Computed values

Compound, Space group, System, Theory, Remark, Result, experiment
"Fm-3m LiBr (100)/P-3m1 AgScSe2 (10-10) stack, coincidence cell 3", -, -, r²SCAN+rVV10 with HSE06 band edges, -, VBM of LiBr relative to AgScSe2 -2.36 eV; CBM of LiBr relative to AgScSe2 2.42 eV, -
HfO2, P21/c, "F migration by the vacancy mechanism, monoclinic, on O's site, paired with a vacancy of O, charge +3", HSE06, "The guest and the vacancy have formal charges of one sign, so they may repel, and be kept together only by the definition", E_mig within the (1 0 0) plane 1.46 eV; max. ETS over solute jumps 0.81 eV, -
monoclinic AlB3P3As, Pm, -, PBEsol, -, calculated E_LUMO − E_HOMO 0.079 eV, -
PbO, Cmcm, -, r²SCAN+rVV10, -, formation energy -1.22 eV/atom, "PbO (phase not stated): formation enthalpy -217.32 kJ/mol, or -1.1262 eV/atom (298.15 K)"
monoclinic Zn2Si2As3P, C2, missing Si atom, HSE06, -, transition level ε(2+/+) measured from the VBM 0.24 eV; transition level ε(2+/+) measured down from the CBM 1.55 eV; transition level ε(+/0) measured from the VBM 0.46 eV; transition level ε(+/0) measured down from the CBM 1.33 eV; transition level ε(0/3-) measured from the VBM 1.36 eV; transition level ε(0/3-) measured down from the CBM 0.43 eV, -
orthorhombic Zn3MgS3Se, Amm2, "(001) biaxial strain, ε = -3%", r2SCAN, without LO-TO splitting, highest optical phonon frequency at Γ 370 cm-1, -
tetragonal YBa2O4, I4/mmm, -, r2SCAN, -, wavelength of the reflectance dip 480 nm; reflectance at the dip 5 %, -
Y2AuSn3, Fmmm, -, r2SCAN, -, reflectance at 450 nm 52 %; reflectance at 550 nm 57 %; reflectance at 633 nm 62 %; reflectance at 650 nm 61 %, -
hexagonal Al3Fe2Ce, P6/mmm, -, LDA+SOC, not the ground state, total magnetic moment per atom 0.28 μB per atom, -
monoclinic TlNa2As, P21/m, "(010)-oriented surface, 11.3 Å thick film", r²SCAN+D4, -, surface electron affinity χ 2.78 eV, -
tetragonal NbYGe, P4/nmm, -, r²SCAN+rVV10, -, total magnetic moment per atom 0.23 μB per atom, -
CsRb2Ca2Cl7, I4/mmm, -, r²SCAN+rVV10, -, nearest-neighbour Ca–Cl distance 2.66 angstrom; nearest-neighbour Rb–Cl distance 3.18 angstrom; nearest-neighbour Cs–Cl distance 3.75 angstrom, -
tetragonal NbLa4N5, I4, -, r2SCAN, -, mean La Bader volume 20.3 Å³; mean Nb Bader volume 12.0 Å³; mean N Bader volume 15.1 Å³, -
hexagonal Zn3YSb3, P63/mmc, -, r²SCAN+rVV10, -, per-atom electron population of the occupied Y(4d) states 2.0; per-atom electron population of the occupied Zn(3d) states 10; VBM-referenced center of mass of the occupied Zn 3d partial DOS -7.90 eV; per-atom electron population of the occupied Sb(5s) states 1.7; VBM-referenced center of mass of the occupied Sb 5s partial DOS -10.05 eV; per-atom electron population of the occupied Sb(5p) states 4.4, -
rhombohedral In3AsS3, R3m, temperature: 300, r2SCAN, -, "largest eigenvalue of κ_lat (r2SCAN, phonon BTE, T = 300 K) 8.94 W/mK; r2SCAN-BTE orientationally averaged lattice thermal conductivity at room temperature in the isotopically pure limit 8.27 W/mK; four-phonon (4ph) share of scattering among the phonons responsible for heat transport at room temperature from the Peierls–Boltzmann equation in r2SCAN 10.4 %; r2SCAN BTE mean free path Λ50 at 50% thermal conductivity accumulation at room temperature 100.0 nm; lattice thermal conductivity κa at room temperature from r2SCAN BTE calculations 7.91 W/mK; lattice thermal conductivity along the b axis at room temperature (BTE, r2SCAN) 7.91 W/mK", -
tetragonal Ga2BiSe4, P4/nnc, -, HSE06+D3, -, volume 25.4 Å³/atom, -